Calculated properties

When Fe on Li's site in Li2W2O7 [P-1] (site 2i at 0.14 0.5 0.77, in the growth that favours it most) is calculated with r²SCAN with HSE06 band edges (remark: further charges may be stable), the ΔH<sub>f</sub> (E<sub>F</sub> = E<sub>VBM</sub> + E<sub>g</sub>/2) is -0.40 eV.
We ran DFT-PBEsol on an interstitial iron atom (Fe<sub>i</sub>) in Ti<sub>8</sub>C<sub>3</sub>N<sub>2</sub> [C2/m] and found that its E<sub>bind</sub> (single Fe interstitial) is -2.88 eV, its partial atomic volume of a single added Fe atom is 11.6 Å³ and its Δμ<sub>tot</sub> of the cell upon incorporation of a single Fe atom is 0.00 μ_B.
When rock-salt SrSe [Fm-3m] is calculated with DFT-PBEsol (remark: doubtful), the calculated band-gap energy is 2.1 eV. As measured, it has a band gap of 3.81 eV (NaCl type, single crystal, 2 K, indirect, X conduction band to Γ valence band).
When Ni5Ga2Al [Cmmm] is calculated with DFT-r2SCAN (remark: metallic, and in good metals electrons carry most of the heat), the K/μ is 2.37, the speed of sound (longitudinal) is 5.94 km s⁻¹, the transverse speed of sound is 3.09 km s⁻¹, the Debye-averaged speed of sound is 3.46 km s⁻¹, the Debye temp. is 457 K and the κ<sub>min</sub> is 1.3 W/(m·K).
We ran DFT-r2SCAN on intermetallic Ca<sub>2</sub>CuZn<sub>6</sub> [P-3m1] and found that its first-neighbor distance r(Cu–Zn) is 2.58 Å, its smallest zinc–zinc separation d<sub>min</sub> is 2.58 Å and its first-neighbor distance r(Ca–Zn) is 3.03 Å.
When the (130) surface of Ti3SiC [Cmcm] (ending in Si over Ti) is calculated with DFT-r2SCAN, the perpendicular relaxation of the outermost silicon atoms away from the slab's central plane is 0.07 Å.
We ran r²SCAN+rVV10 on C6H4N3Cl [P-1] and found that its K/μ is 1.71, its speed of sound (longitudinal) is 3.95 km s⁻¹, its transverse speed of sound is 2.26 km s⁻¹, its Debye-averaged speed of sound is 2.51 km s⁻¹, its Debye temp. is 345 K and its κ<sub>min</sub> is 1.0 W/(m·K).
We ran r²SCAN+rVV10 on NiGeSe3 [C2/m] (at 300 K) and found that its median phonon group velocity (heat-carrying modes, κ<sub>max</sub> direction) is 2.5 km s⁻¹ and its median relaxation time of heat-carrying phonons along the highest-κ direction is 13 ps.